DFT results

* Al$_8$HfSc$_3$ (P3m1, trigonal): r2SCAN plasma frequency 3.07 eV, rms Fermi velocity 3.64 ×10⁵ m/s, resistivity times mean free path 20.3 ×10⁻¹⁶ Ω m², lowest plasma frequency 2.52 eV, highest plasma frequency 3.31 eV, resistivity times mean free path along best axis 17.3 ×10⁻¹⁶ Ω m²
* cubic RbFeCl3 (Pm-3m, #221): SCAN+rVV10 magnetic moment 0.0 μB/atom
* a-Si$_{0.8}$Ga$_{0.2}$O$_{1.9}$ on a monolayer WS$_2$ substrate: r2SCAN with hybrid band edges (remark: a learned potential made the glass; this method failed its lab check) electron barrier 1.771 eV, hole barrier 4.358 eV
* Rh$_3$NiK$_2$F$_{12}$ (R$\bar{3}$m, rhombohedral): r2SCAN+U electrons per atom (filled shells, F 2p) 5.6, band centre from the Fermi level (filled shells, F 2p) -6.18 eV
* Ta$_2$Ir$_2$Sr$_3$KO$_{12}$ (P4$_2$/n, tetragonal), neutral oxygen vacancy (VO): PBEsol change of the net moment by a vacancy 0.58 μB
* Pd$_4$Li$_{15}$ (I$\bar{4}$3d, cubic): r2SCAN resistivity at 300 K 30 μΩ cm
* YAgSe2 (P3m1): r2SCAN+rVV10 elastic constant (C11) 94.7 GPa, elastic constant (C12) 45.3 GPa, elastic constant (C13) 44.7 GPa, elastic constant (C33) 84.7 GPa, elastic constant (C44) 3.3 GPa, elastic constant (C14) -1.0 GPa
* C$_{13}$H$_{10}$F$_3$NO$_2$ (P$\bar{1}$, triclinic): r2SCAN+rVV10 shifted to the HSE06 gap computed onset above band gap 0.16 eV, onset of direct absorption at 10 per μm 2.52 eV, direct absorption at 589 nm 0.00 per μm, efficiency of an ideal solar cell 0.5 μm thick by direct absorption 10.7 %